Crystal	Symmetry	Functional	Result
alpha-W	-	MACE-MPA-0 (machine-learned potential)	unit cell volume 32.00 Å³; number of atoms in the cell 2; volume per atom 16.00 Å³
FeCoIn	P6$_3$/mmc	r2SCAN meta-GGA	volume of the unit cell (6 atoms) 86.24 Å³
AuVMoO6	P21/m	r²SCAN+U	unit-cell volume (18 atoms) 268.6 Å³
Rb$_2$GaPuCl$_6$	P2$_1$/c	r²SCAN+U	conventional cell volume (20 atoms) 655.2 Å³; volume per atom 32.76 Å³
AlSi$_3$C$_3$N	P3m1	r2SCAN meta-GGA	unit cell volume (8 atoms) 82.88 Å³
Pt$_5$Zn$_2$Ga	Pbam	r2SCAN meta-GGA	unit cell volume 233.4 Å³; number of formula units Z 2
Al2S3	Cm	rVV10	unit cell volume (Z = 2) 200.8 Å³
Ba3La7Cr7Ti3O30	P1	r²SCAN+U	cell volume V 603.0 Å³; number of formula units Z 1
MgS	P6$_3$mc	DFT (PBE)	cell volume (Z = 6) 276.7 Å³; volume per atom 23.06 Å³
Ba$_3$Ca$_3$AsP$_5$	R3	HSE06 hybrid DFT	unit cell volume (hexagonal axes, 36 atoms) 1058 Å³
AgBGeO$_4$	I-4	HSE06 hybrid DFT	unit-cell volume 167.9 Å³; number of formula units Z 2; volume per atom 11.99 Å³
Zr$_3$ZnIn$_2$	P4/mmm	DFT (PBEsol)	unit cell volume 120.3 Å³; number of atoms in the cell 6
SnHPO4	P21/c	r²SCAN+rVV10	unit cell volume (Z = 4) 351.4 Å³
Cd$_{10}$P$_2$O$_4$S$_9$F$_4$	P1	r²SCAN+rVV10	unit cell volume (29 atoms) 589.3 Å³
PtCu$_3$	Pm-3m	r2SCAN meta-GGA	volume of the conventional unit cell (Z = 1) 50.16 Å³
Sc$_2$BiFeO$_6$	Cm	PET-OMat-S (machine-learned potential)	unit cell volume (20 atoms) 359.5 Å³
LuBiAl$_2$O$_6$	R3	SevenNet-0 (machine-learned potential)	unit cell volume (hexagonal axes) 323.2 Å³; number of formula units Z 3
Zr2SiAsSe2	P-4m2	r2SCAN meta-GGA	volume of the unit cell (Z = 1) 124.1 Å³
rock-salt ScN	Fm-3m	LAK	unit cell volume 93.58 Å³; number of atoms in the cell 8
Ni$_2$Bi	Pmma	r²SCAN+rVV10	cell volume 1272 Å³; number of atoms in the cell 66
CeBr$_3$	P6$_3$/m	MACE-MPA-0 (machine-learned potential)	cell volume (8 atoms) 252.6 Å³
Li$_4$CrO$_4$	Cmcm	r²SCAN+U	volume of the conventional unit cell (Z = 4) 345.2 Å³
wurtzite-stannite Cu$_2$CdSiS$_4$	-	r²SCAN+rVV10	volume of the unit cell 302.1 Å³; number of atoms in the cell 16; volume per atom 18.88 Å³
BaMg$_2$P$_2$	I4/mmm	r2SCAN meta-GGA	cell volume 241.2 Å³; number of atoms in the cell 10